Simulation summary

r2SCAN+rVV10 run on C13H18O2S5 (#15) finished: volume of the unit cell = 1626 Å³, number of atoms in the cell = 152
MACE-MPA-0 (machine-learned potential) run on Na2O (Fm-3m) finished: cell volume = 174.7 Å³, number of atoms in the cell = 12
r2SCAN+rVV10 run on HgTl2GeO4 (#121) finished: conventional cell volume (16 atoms) = 269.0 Å³, volume per atom = 16.81 Å³
r²SCAN run on WLi2O4 (#122) finished: cell volume = 351.1 Å³, number of atoms in the cell = 28
r²SCAN run on Cs3Pb2C3O9I (#12) finished: unit cell volume (72 atoms) = 1593 Å³
PET-OMAD-S (machine-learned potential) run on ordered W0.5Mo0.5Ru3 (#164) finished: unit cell volume = 221.0 Å³, number of atoms in the cell = 16, volume per atom = 13.81 Å³
GGA-PBEsol run on Mg3ZnTe4 (P-43m) finished: volume of the unit cell = 255.7 Å³, number of formula units Z = 1
LDA run on GaBAs2 (R3m) finished: cell volume V (hexagonal axes, 12 atoms) = 211.0 Å³
GGA-PBEsol run on MnFe4Al2Si (P4/mmm) finished: unit cell volume = 86.56 Å³, number of formula units Z = 1
PET-MAD-S 1.6+D3(BJ) (machine-learned potential) run on ilmenite-type SnMgO3 (#148) finished: unit cell volume (hexagonal axes, Z = 6) = 335.5 Å³, volume per atom = 11.18 Å³
GGA-PBE run on Ni3Sn-type LaAl3 (P63/mmc) finished: unit cell volume (8 atoms) = 178.8 Å³
optB88-vdW run on Sn4Au3 (#166) finished: volume of the unit cell (hexagonal axes, 21 atoms) = 527.9 Å³, volume per atom = 25.14 Å³
r²SCAN run on SrGa4O7 (C2/c) finished: volume of the conventional unit cell = 683.0 Å³, number of formula units Z = 4
vdW-DF3-opt2 run on Ti2PS2 (#166) finished: unit-cell volume (hexagonal axes, 15 atoms) = 261.2 Å³
r2SCAN+D3(BJ) run on C3ClN (#11) finished: unit cell volume = 170.8 Å³, number of atoms in the cell = 10, volume per atom = 17.08 Å³
GGA-PBE run on AlScN2 (#12) finished: unit cell volume = 161.2 Å³, number of formula units Z = 4, volume per atom = 10.07 Å³